Crystal	Symmetry	Functional	Spontaneous magnetization [T]	Spin polarization P at the Fermi energy [%]
FeNi4Pt3	#71	r²SCAN	0.88	-71